DFT results

Crystal, Symmetry, Theory, Specific heat capacity at constant volume c_V (T = 298 K) [kJ/(kg K)]
magnesium zinc oxide (MgZn2O3), Cc, r2SCAN meta-GGA, 0.569
dysprosium rhenium oxide (Dy3ReO7), C2221, r2SCAN meta-GGA, 0.276
NdHO, P4/nmm, r2SCAN meta-GGA, 0.305
calcium yttrium silver selenide (CaYAgSe3), P21/m, r2SCAN meta-GGA, 0.305
Y2TeSe2, Immm, r²SCAN+rVV10, 0.259
barium indium aluminum telluride (BaInAlTe4), P4/nbm, r²SCAN+rVV10, 0.212
V4Co5As5, I-4, r2SCAN meta-GGA, 0.355
orthorhombic Eu2TiO5, -, r2SCAN meta-GGA, 0.366
RbH2PO2, Pnma, r2SCAN meta-GGA, 0.584
BaSrF4, I41/amd, r2SCAN meta-GGA, 0.457
chromium titanium oxide (Cr2TiO4), I41/amd, r²SCAN+U, 0.616
langasite-type Ba3Zn3(TeO6)(PO4)2, -, r2SCAN meta-GGA, 0.412
CaCr2Se4, P2/m, r2SCAN meta-GGA, 0.356
painite (CaAl9ZrO15(BO3)), -, r2SCAN meta-GGA, 0.715
calcium vanadium nitride (Ca5VN5), Pbcm, r2SCAN meta-GGA, 0.678
ordered FeSe1.5S0.5, Pm, r2SCAN meta-GGA, 0.349
Ba2Sn3S8, C2/m, r²SCAN+rVV10, 0.338
CaYMo2O8, I-4, r²SCAN+U, 0.505
IrSe2F, C2/m, r2SCAN meta-GGA, 0.246